DFT results

## ScPt (Cmcm, No. 63)
DFT (PBE) results
unit cell volume: 151.0 Å³
number of atoms in the cell: 8

## Ca5Tb4Ge10 (Cmmm, No. 65)
DFT (r2SCAN) results
unit cell volume (38 atoms): 891.1 Å³

## HfNi2Si2 (I4/mmm, No. 139)
DFT (r2SCAN) results
unit cell volume: 133.4 Å³
number of atoms in the cell: 10
volume per atom: 13.34 Å³

## LiBiCl6 (P312)
HISS+SOC results
unit cell volume (Z = 1): 204.0 Å³
volume per atom: 25.50 Å³